* Co3Mn2VGe2Si in Amm2: r²SCAN maximum atomic magnetic moment μ_max 3.52 μB, saturation magnetic polarisation J_s 1.26 T, abs(P(E_F)) 6 %, energy of the lowest non-ferromagnetic order relative to the ferromagnetic state 90 meV per magnetic atom
* NiTi2P3O12 in R-3c: r2SCAN+U (remark: the magnetic order is undecided) maximum atomic magnetic moment μ_max 1.77 μB, saturation magnetic polarisation J_s 0.16 T, energy of the lowest non-ferromagnetic order relative to the ferromagnetic state 0.0 meV per magnetic atom
* CuNi4O5 in C2/m: r2SCAN+U maximum atomic magnetic moment μ_max 1.65 μB, saturation magnetic polarisation J_s 0.00 T, energy of the lowest non-ferromagnetic order relative to the ferromagnetic state -97 meV per magnetic atom
* TiZr4O5 in P31m: r2SCAN+U maximum atomic magnetic moment μ_max 0.82 μB, saturation magnetic polarisation J_s 0.00 T, energy of the lowest non-ferromagnetic order relative to the ferromagnetic state -96 meV per magnetic atom
* VCu2O3 in C2/m: r2SCAN+U (remark: the magnetic order is undecided) maximum atomic magnetic moment μ_max 0.83 μB, saturation magnetic polarisation J_s 0.16 T, energy of the lowest non-ferromagnetic order relative to the ferromagnetic state 0.0 meV per magnetic atom
* MgVO2 in R-3m: HSE06 maximum atomic magnetic moment μ_max 2.17 μB, saturation magnetic polarisation J_s 0.00 T, energy of the lowest non-ferromagnetic order relative to the ferromagnetic state -271 meV per magnetic atom
* Ru2NaK2RbO8 in P2_1/c: r²SCAN maximum atomic magnetic moment μ_max 0.81 μB, saturation magnetic polarisation J_s 0.00 T, energy of the lowest non-ferromagnetic order relative to the ferromagnetic state -50 meV per magnetic atom
* ZnCoFe2V2O10 in Pmn21: r²SCAN maximum atomic magnetic moment μ_max 3.80 μB, saturation magnetic polarisation J_s 0.00 T, energy of the lowest non-ferromagnetic order relative to the ferromagnetic state -82 meV per magnetic atom
* Ta6TiAgS14 in P6_3/m: r²SCAN maximum atomic magnetic moment μ_max 0.45 μB, saturation magnetic polarisation J_s 0.00 T, abs(P(E_F)) 0.00 %, energy of the lowest non-ferromagnetic order relative to the ferromagnetic state -11 meV per magnetic atom
* VNi7Mg24O32 in Pm-3m: r2SCAN+U maximum atomic magnetic moment μ_max 2.25 μB, saturation magnetic polarisation J_s 0.10 T, energy of the lowest non-ferromagnetic order relative to the ferromagnetic state -104 meV per magnetic atom
* Ir2BiO7 in Pmm2: r2SCAN+rVV10 (remark: the magnetic order is undecided) maximum atomic magnetic moment μ_max 0.58 μB, saturation magnetic polarisation J_s 0.10 T, abs(P(E_F)) 94 %, energy of the lowest non-ferromagnetic order relative to the ferromagnetic state -114 meV per magnetic atom
* YScMnNiIr in Pmmm: r²SCAN maximum atomic magnetic moment μ_max 3.76 μB, saturation magnetic polarisation J_s 0.00 T, abs(P(E_F)) 0.00 %, energy of the lowest non-ferromagnetic order relative to the ferromagnetic state -54 meV per magnetic atom
* Mo2Cr2N3 in P6_3/mmc: r²SCAN maximum atomic magnetic moment μ_max 2.16 μB, saturation magnetic polarisation J_s 0.00 T, abs(P(E_F)) 0.00 %, energy of the lowest non-ferromagnetic order relative to the ferromagnetic state -333 meV per magnetic atom
* Li3Ti2O5 in C2/m: r2SCAN+U maximum atomic magnetic moment μ_max 0.57 μB, saturation magnetic polarisation J_s 0.00 T, energy of the lowest non-ferromagnetic order relative to the ferromagnetic state -58 meV per magnetic atom
* Mo7AsF48 in Immm: HSE06+D3 (remark: the magnetic order is undecided) maximum atomic magnetic moment μ_max 0.24 μB, saturation magnetic polarisation J_s 0.01 T
* InMnRu2 in I4/mmm: r²SCAN (remark: the magnetic order is undecided) maximum atomic magnetic moment μ_max 3.33 μB, saturation magnetic polarisation J_s 0.65 T, abs(P(E_F)) 33 %, energy of the lowest non-ferromagnetic order relative to the ferromagnetic state 3.6 meV per magnetic atom